Calculated properties

## B2 RhY
PET-MAD-S 1.6 (machine-learned potential) results
cell volume V: 39.84 Å³
number of formula units Z: 1

## In2GaAlP4 [#115]
DFT (PBEsol) results
unit-cell volume: 181.6 Å³
number of formula units Z: 1
volume per atom: 22.69 Å³

## AlGa$_{2}$B$_{3}$ [Immm]
r2SCAN meta-GGA results
unit cell volume (Z = 8): 694.6 Å³

## Na$_{3}$Cm$_{2}$(BO$_{3}$)$_{3}$ [Amm2]
r2SCAN meta-GGA results
cell volume V: 401.9 Å³
number of atoms in the cell: 34

## Li4Bi2O5 [P2/c]
r2SCAN meta-GGA results
volume of the conventional unit cell: 280.5 Å³
number of formula units Z: 2
volume per atom: 12.75 Å³

## V$_{2}$ZnCdO$_{7}$ [C2]
PET-OMat-S (machine-learned potential) results
unit cell volume: 302.5 Å³
number of atoms in the cell: 22

## MnTiSr$_{2}$O$_{6}$ [P4/mmm]
PET-OMat-S (machine-learned potential) results
remark: not the ground state
volume of the conventional unit cell (10 atoms): 119.6 Å³

## Au$_{8}$V [I4/mmm]
SevenNet-0 (machine-learned potential) results
remark: not the ground state
cell volume (18 atoms): 317.2 Å³